Calculated properties

Within DFT-PBEsol, tetragonal TaPd (P4/nmm, tetragonal) (+1.5% isotropic strain within the (001) plane) is found to have a lowest zone-centre optic mode frequency (negative when imaginary) of 130.4 cm⁻¹.

orthorhombic Mo2PtCu (Pmm2, orthorhombic) was studied in DFT (r2SCAN), where its lowest zone-centre optic mode frequency (negative when imaginary) equals 83.38 cm⁻¹.

KAlSbH (R3m) (+2% biaxial strain in the (0001) plane) was studied in DFT-PBEsol, where its lowest zone-centre optic mode frequency (negative when imaginary) equals 80.37 cm⁻¹, its average high-frequency dielectric constant equals 7.225, its direction-averaged n(0) equals 2.688 and its double refraction (n_e − n_o) equals -0.764.

Within hybrid DFT (HSE06), orthorhombic Mg5Y (Cmmm, orthorhombic) is found to have a lowest zone-centre optic mode frequency (negative when imaginary) of 139.0 cm⁻¹.

Within DFT (r2SCAN), rhombohedral Ag4LiI5 (R-3m, rhombohedral) is found to have a lowest zone-centre optic mode frequency (negative when imaginary) of 22.63 cm⁻¹.

monoclinic Cs2KRbPt2C4 (Cm, monoclinic) (-3% isotropic strain within the (010) plane) was studied in DFT-PBEsol, where its lowest zone-centre optic mode frequency (negative when imaginary) equals -28.59 cm⁻¹.

HfPd6Ge6 (P6/mmm) was studied in DFT-PBEsol, where its lowest zone-centre optic mode frequency (negative when imaginary) equals -91.17 cm⁻¹.

Within DFT (r2SCAN), cubic LiMgPtAs (F-43m, cubic) (at the lattice parameters of LiMgPtSb) is found to have a lowest zone-centre optic mode frequency (negative when imaginary) of -76.80 cm⁻¹.

rhombohedral Sc2PbZrO6 (R3, rhombohedral) was studied in DFT (r2SCAN), where its lowest zone-centre optic mode frequency (negative when imaginary) equals 85.69 cm⁻¹, its average high-frequency dielectric constant equals 5.057, its direction-averaged n(0) equals 2.249 and its double refraction (n_e − n_o) equals -0.065.

Within MACE-MPA-0 (machine-learned potential), tetragonal CoPdNi2N (P4/mmm, tetragonal) is found to have a lowest zone-centre optic mode frequency (negative when imaginary) of 89.19 cm⁻¹.

Within DFT (r2SCAN), rhombohedral Mg2HgZn2Se5 (R3m, rhombohedral) is found to have a lowest zone-centre optic mode frequency (negative when imaginary) of 19.58 cm⁻¹, an isotropic average of the lattice thermal conductivity tensor at room temperature of 2.676 W/m-K, a κ_ph(300 K) perpendicular to the c axis of 3.692 W/m-K and a directionally averaged lattice thermal conductivity at room temperature without isotope scattering of 2.774 W/m-K.

Within rev-vdW-DF2, orthorhombic HgO is found to have a lowest zone-centre optic mode frequency (negative when imaginary) of 36.13 cm⁻¹.

tetragonal CoCu8 (I4/mmm, tetragonal) was studied in DFT (r2SCAN), where its lowest zone-centre optic mode frequency (negative when imaginary) equals 141.3 cm⁻¹.

Within DFT-PBEsol, CdPbSTe (Pmm2) is found to have a lowest zone-centre optic mode frequency (negative when imaginary) of 41.20 cm⁻¹.

Within GFN1-xTB (tight binding), orthorhombic SiC (Cmmm, orthorhombic) is found to have a lowest zone-centre optic mode frequency (negative when imaginary) of 243.2 cm⁻¹.

Within MACE-MPA-0 (machine-learned potential), BaAgBSe3 (C2/m) (at 6 GPa) is found to have a lowest zone-centre optic mode frequency (negative when imaginary) of 28.08 cm⁻¹.

Within DFT (r2SCAN), MgPdCuGa (F-43m) is found to have a lowest zone-centre optic mode frequency (negative when imaginary) of 109.7 cm⁻¹.

Y2Sc3N5 (R3m) was studied in MACE-MPA-0 (machine-learned potential), where its lowest zone-centre optic mode frequency (negative when imaginary) equals 49.51 cm⁻¹.

Within DFT (r2SCAN), Zr2Ti2Ru (R-3m) is found to have a lowest zone-centre optic mode frequency (negative when imaginary) of 156.6 cm⁻¹.

Within DFT (r2SCAN), orthorhombic GaAl3PAs3 (Amm2, orthorhombic) (-1.5% isotropic strain within the (001) plane) is found to have a lowest zone-centre optic mode frequency (negative when imaginary) of 74.91 cm⁻¹, an isotropic average of the lattice thermal conductivity tensor at room temperature of 48.12 W/m-K and a directionally averaged lattice thermal conductivity at room temperature without isotope scattering of 48.96 W/m-K.

rhombohedral PbGe9 (R3m, rhombohedral) was studied in MACE-MPA-0 (machine-learned potential), where its lowest zone-centre optic mode frequency (negative when imaginary) equals 32.44 cm⁻¹.

Within DFT (r2SCAN), Mg2HgZn3Se6 (P3m1) is found to have a lowest zone-centre optic mode frequency (negative when imaginary) of 20.96 cm⁻¹, an isotropic average of the lattice thermal conductivity tensor at room temperature of 2.784 W/m-K, a κ_ph(300 K) perpendicular to the c axis of 3.771 W/m-K and a directionally averaged lattice thermal conductivity at room temperature without isotope scattering of 2.927 W/m-K.

Within EAM (force field), alpha-Co (P6_3/mmc, hexagonal) (-1% [1-100] uniaxial strain) is found to have a lowest zone-centre optic mode frequency (negative when imaginary) of 159.4 cm⁻¹.

trigonal HgGaCl (P3m1, trigonal) was studied in r²SCAN+rVV10, where its lowest zone-centre optic mode frequency (negative when imaginary) equals 74.25 cm⁻¹.